DFT results

At the r2SCAN level, ZnZr4Sc (P4/mmm) shows a total spin moment of 0.00 μB per formula unit.
At the vdW-DF-C09 level, WIrO4 (I41md) shows a magnetic moment per formula unit of 0.00 μB.
According to HSE06, Pa3Ho3Ce2O16 (Im-3m) (remark: 4f moments left out) has a net moment of 0.00 μB/formula unit.
According to r2SCAN, GaIn4Ru20Sc15 (I4/m) has a total magnetic moment per formula unit of 0.00 μB.
According to r²SCAN+rVV10, PtLi2I6 (P-31m) has a total spin moment of 0.00 μB/formula unit.
At the r2SCAN level, Ga3Co4V (I4/mmm) (remark: other calculations of this phase find no net moment) shows a magnetic moment of 2.48 μB per formula unit.
According to r2SCAN, Gd2Cu(SeO3)4 (P21/c) has a magnetic moment of 13.00 μB per formula unit.
At the HSEsol level, neodymium mononitride (Fm-3m) (remark: other calculations of this phase find no net moment) shows a magnetic moment per formula unit of 3.00 μB.
According to r²SCAN+rVV10, EuLa2Ge2S8 (Cc) has a total magnetic moment of 7.00 μB/formula unit.
According to HSE06, cobalt metasilicate (Pmma) (remark: another spin order may be lower) has a net magnetic moment per f.u. of 3.0 μ_B.
At the r2SCAN level, KPuCO5 (P63/mmc) (remark: other calculations of this phase find no net moment) shows a total spin moment of 3.00 μB per formula unit.
According to PBE, YLu2ON2 (Immm) has a net moment of 0.00 μB/formula unit.